Compound  Space group  Method  Remark  Result
cubic MgNbFe2  Fm-3m  HISS  doubtful: the cell is unstable against strain in DFT  elastic constant C11 98.53 GPa; elastic constant C12 161.7 GPa; elastic constant C44 -49.71 GPa
rhombohedral CsBrF2  R-3m  PET-MAD-S 1.6 (machine-learned potential)  doubtful: it relaxed to a cell whose proportions differ from the given one's by over 8%  elastic constant C11 23.02 GPa; elastic constant C12 15.71 GPa; elastic constant C13 13.74 GPa; elastic constant C33 8.29 GPa; elastic constant C44 -2.70 GPa
cubic SiH4  I-43m  rVV10  -  elastic constant C11 5.65 GPa; elastic constant C12 5.38 GPa; elastic constant C44 6.46 GPa
tetragonal FeCuP  P4/nmm  SevenNet-l3i5 (machine-learned potential)  -  elastic constant C11 177.9 GPa; elastic constant C12 59.27 GPa; elastic constant C13 89.44 GPa; elastic constant C33 217.7 GPa; elastic constant C44 -33.67 GPa
tetragonal Au2AgCuIn2  P-4m2  SevenNet-l3i5 (machine-learned potential)  doubtful: the cell is unstable against strain in DFT  elastic constant C11 61.56 GPa; elastic constant C12 78.49 GPa; elastic constant C13 68.81 GPa; elastic constant C33 79.44 GPa; elastic constant C44 12.85 GPa
tetragonal Mg3Pt2Ag  P4/mmm  SevenNet-l3i5 (machine-learned potential)  -  elastic constant C11 81.65 GPa; elastic constant C12 83.48 GPa; elastic constant C13 81.01 GPa; elastic constant C33 104.0 GPa; elastic constant C44 40.01 GPa
trigonal Pd3Ga2  P-3m1  PET-MAD-S 1.6 (machine-learned potential)  -  elastic constant C11 177.7 GPa; elastic constant C12 120.6 GPa; elastic constant C13 91.70 GPa; elastic constant C33 207.1 GPa; elastic constant C44 11.93 GPa
rhombohedral LaAgSeTe  R-3m  SevenNet-0+D3(BJ) (machine-learned potential)  doubtful: the cell is unstable against strain in DFT  elastic constant C11 68.52 GPa; elastic constant C12 49.47 GPa; elastic constant C13 43.74 GPa; elastic constant C33 60.11 GPa; elastic constant C44 -13.61 GPa
rhombohedral Ba2AuN  R3m  PET-MAD-S 1.6 (machine-learned potential)  -  elastic constant C11 39.18 GPa; elastic constant C12 43.61 GPa; elastic constant C13 29.41 GPa; elastic constant C33 76.93 GPa; elastic constant C44 16.44 GPa
tetragonal HgWO4  I41/a  MACE-MPA-0 (machine-learned potential)  doubtful: the cell is unstable against strain in DFT  elastic constant C11 88.61 GPa; elastic constant C12 71.74 GPa; elastic constant C13 85.01 GPa; elastic constant C33 103.2 GPa; elastic constant C44 -15.90 GPa
triclinic FeGe(OH)6  P1  HSE06+D3  D3 may have made this false; in the model cell's axes, which needn't be the real crystal's  elastic constant C11 175 GPa; elastic constant C12 40.3 GPa; elastic constant C13 42.7 GPa; elastic constant C33 192 GPa; elastic constant C44 41.6 GPa; elastic constant C66 45.9 GPa
cubic NiCu  Pm-3m  r2SCAN  doubtful: the cell is unstable against strain in DFT  elastic constant C11 174.0 GPa; elastic constant C12 199.5 GPa; elastic constant C44 128.6 GPa
trigonal YbIn2Sb2  P-3m1  MACE-MPA-0 (machine-learned potential)  doubtful: the cell is unstable against strain in DFT  elastic constant C11 22.48 GPa; elastic constant C12 33.82 GPa; elastic constant C13 16.79 GPa; elastic constant C33 25.92 GPa; elastic constant C44 -109.2 GPa
Ag3AuO2  R-3m  PBEsol  -  elastic constant C11 105.6 GPa; elastic constant C12 109.2 GPa; elastic constant C13 72.92 GPa; elastic constant C33 74.50 GPa; elastic constant C44 3.33 GPa